DFT (r2SCAN) run on α-GeSe (Pnma) finished: e-ph coupling parameter for 0.05 doped holes per atom using the r²SCAN functional = 0.66, Allen–Dynes log-average phonon frequency (0.05 holes/atom, r2SCAN) = 8.1 meV, superconducting T_c from an anisotropic r2SCAN calculation at a hole concentration of 0.05 per atom = 2.6 K, superconducting T_c at 0.05 holes/atom (r2SCAN) = 2.5 K